Simulation summary

According to r2SCAN meta-GGA, monoclinic Li2Mg3Ge2Se8 (space group Pc) has a cell volume of 759.3 Å³ and a number of formula units Z of 2.

At the r2SCAN+D4 level, orthorhombic Bi2TeS5 (space group Cmcm) shows a conventional cell volume of 980.5 Å³ and a number of formula units Z of 4.

According to r2SCAN+rVV10, cubic KSrTaTcO6 (space group F-43m) has a unit-cell volume (40 atoms) of 500.0 Å³ and a volume per atom of 12.50 Å³.

At the DFT (PBEsol) level, La2PtO4 (space group I4/mmm) shows a volume of the conventional unit cell (Z = 2) of 204.4 Å³.

At the vdW-DF-cx level, rhombohedral BaPt3 (space group R-3m) shows a volume of the conventional unit cell (hexagonal axes) of 287.6 Å³, a number of formula units Z of 3 and a volume per atom of 23.97 Å³.

At the r2SCAN meta-GGA level, tetragonal SrCoPH (space group P4/nmm) shows a conventional cell volume of 127.2 Å³, a number of atoms in the cell of 8 and a volume per atom of 15.90 Å³.

According to rev-vdW-DF2, orthorhombic PtIr (space group Pmmn) has a unit cell volume (Z = 2) of 59.55 Å³ and a volume per atom of 14.89 Å³.

At the r2SCAN meta-GGA level, cubic ZnCr2O4 (zinc chromite) (space group Fd-3m) shows a unit cell volume (56 atoms) of 575.1 Å³.

According to DFT (PBEsol), orthorhombic GeSi3O8 (space group Immm) has a unit cell volume of 196.9 Å³ and a number of atoms in the cell of 24.

At the r2SCAN meta-GGA level, FeAl2Te4 (space group I-4) shows a unit-cell volume (Z = 2) of 437.8 Å³.

At the r2SCAN meta-GGA level, monoclinic Gd4Ag15In5 (space group Cm) shows a conventional cell volume (Z = 2) of 984.5 Å³.

At the optB86b-vdW level, rhombohedral NaSn2As2 (space group R-3m) shows a cell volume V (hexagonal axes) of 389.2 Å³ and a number of formula units Z of 3.

According to r2SCAN+D3(BJ)-ATM, Ag2GaBSSe3 (space group P1) has a cell volume (Z = 1) of 165.7 Å³.

At the r2SCAN+U level, orthorhombic Sr3MnFeO6 (space group Cmcm) shows a unit cell volume (Z = 4) of 601.9 Å³ and a volume per atom of 13.68 Å³.

According to r2SCAN meta-GGA, hexagonal ScInS2 (space group P6_3/mmc) has a cell volume of 180.2 Å³ and a number of formula units Z of 2.

At the revPBE level, wurtzite ZnS (space group P63mc) shows a cell volume V (Z = 2) of 82.96 Å³.